Computed values

Task: estimate the r²SCAN+U+rVV10 result for monoclinic CoMn₅O₁₂ (cobalt manganese oxide) [C2/m, No. 12].
Answer: G 51.9 GPa, Young's modulus 128 GPa, Poisson ratio 0.23, mass density 4.68 g/cc, K 44.1 GPa and A^U 13

Q: What does r²SCAN+rVV10 give for Ba3Ag2Zn2P4 [P-3m1]?
A: The G is 37.2 GPa, the Young's modulus is 92.8 GPa, the Poisson ratio is 0.25, the mass density is 5.50 g/cc, the K is 61.3 GPa and the A^U is 0.05.

Task: estimate the r²SCAN result for tetragonal intermetallic Y₄CuAl₃ [P4/mmm, No. 123].
Answer: G 38.7 GPa, Young's modulus 97.4 GPa, Poisson ratio 0.26, mass density 4.55 g/cc, K 67.6 GPa and A^U 1.8

Q: What does r²SCAN give for CaScMgIn [F-43m]?
A: The G is 29.9 GPa, the Young's modulus is 74.1 GPa, the Poisson ratio is 0.24, the mass density is 3.68 g/cc, the K is 47.2 GPa and the A^U is 2.2.

Task: estimate the r²SCAN result for monoclinic SrPd₈P₂ (strontium palladium phosphide) [C2/m, No. 12].
Answer: G 46.9 GPa, Young's modulus 127 GPa, Poisson ratio 0.35, mass density 9.29 g/cc, K 139 GPa and A^U 0.55

Q: What does r²SCAN give for orthorhombic intermetallic VMn₅Ru₆ [Cmmm, No. 65]?
A: The G is 113 GPa, the Young's modulus is 288 GPa, the Poisson ratio is 0.28, the mass density is 9.60 g/cc, the K is 214 GPa and the A^U is 0.56.

Task: estimate the r²SCAN result for CuP2 [P21/c].
Answer: G 58.7 GPa, Young's modulus 147 GPa, Poisson ratio 0.25, mass density 4.35 g/cc, K 98.4 GPa and A^U 0.56
Experiment gives it a density of 4.2 g/cm³.

Q: What does PBEsol give for rhombohedral NaCa₂C₆S₂ [R3m, No. 160]?
A: The G is 49 GPa and the Young's modulus is 122 GPa.

Task: estimate the r²SCAN result for MgAg6Al [P-6m2].
Answer: G 24.2 GPa, Young's modulus 67.1 GPa, Poisson ratio 0.39, mass density 8.54 g/cc, K 99.6 GPa and A^U 0.89

Q: What does r²SCAN+rVV10 give for Ga2TeSe [P-6m2]?
A: The G is 19 GPa and the Young's modulus is 46 GPa.

Task: estimate the r²SCAN result for orthorhombic intermetallic Dy₃Tl₅ [Cmcm, No. 63].
Answer: G 24.1 GPa, Young's modulus 64.0 GPa, Poisson ratio 0.33, mass density 11.9 g/cc, K 62.2 GPa and A^U 0.31

Q: What does r²SCAN+rVV10 give for orthorhombic CrCl₂F [Immm, No. 71]?
A: The G is 26 GPa and the Young's modulus is 62 GPa.

Q: What does r²SCAN give for Mg4NiIn [Immm]?
A: The G is 23.0 GPa, the Young's modulus is 59.6 GPa, the Poisson ratio is 0.30, the mass density is 3.72 g/cc, the K is 48.6 GPa and the A^U is 1.3.

Task: estimate the r²SCAN result for orthorhombic LaSbS [Pnma, No. 62].
Answer: G 45 GPa and Young's modulus 111 GPa

Task: estimate the r²SCAN result for tetragonal intermetallic Ta₂Ru₃Al [P4/mmm, No. 123].
Answer: G 96.9 GPa, Young's modulus 257 GPa, Poisson ratio 0.33, mass density 12.8 g/cc, K 250 GPa and A^U 0.24

Q: What does r²SCAN give for hexagonal MnCo₂Ru₂B (manganese cobalt ruthenium boride) [P6₃/mmc, No. 194]?
A: The G is 107 GPa and the Young's modulus is 278 GPa.